DFT results

r²SCAN run on Ba2CuTeO6 in C2/m (remark: the highest polar mode's) finished: TO phonon at Γ = 696 cm⁻¹
r2SCAN+D3 run on zinc aluminate spinel (remark: the highest polar mode's) finished: TO phonon at Γ = 666 cm⁻¹
HSE06+D3 run on cesium tin(IV) iodide double perovskite (remark: the highest polar mode's) finished: TO phonon at Γ = 171 cm⁻¹
r2SCAN0 run on wurtzite cadmium selenide in P63mc, No. 186 (remark: the highest polar mode's) finished: TO phonon at Γ = 169 cm⁻¹; vs lab value: zone-centre TO phonon 170 cm⁻¹ (wurtzite, E1)
PBE run on double perovskite barium magnesium tungstate in Fm-3m, No. 225 (remark: the highest polar mode's) finished: TO phonon at Γ = 568 cm⁻¹
BEEF-vdW run on B2 cesium bromide finished: TO phonon at Γ = 53.9 cm⁻¹; vs lab value: zone-centre TO phonon 9.2 meV